As measured, PbTe (Fm-3m) has a smallest direct gap of 0.32 eV (rocksalt, 300 K, direct). We ran HSE06 on rock-salt lead(II) telluride (#225) and found that its calculated lowest direct bandgap is 1.16 eV.
When Ga<sub>2</sub>MgTe<sub>4</sub> (#82) is calculated with r2SCAN+rVV10, the effective electron mass m<sub>n</sub>* in the direction of lowest mass is 0.39 m₀, the effective electron mass m<sub>n</sub>* in the direction of largest mass is 0.48 m₀, the electron density-of-states effective mass is 0.50 m₀, the CB to CB+1 separation ΔE at the CBM k-point is 0.03 eV, the smallest splitting between the lowest and next conduction bands near the conduction band minimum is 0.01 eV and the hole effective mass in the lightest direction is 0.80 m₀.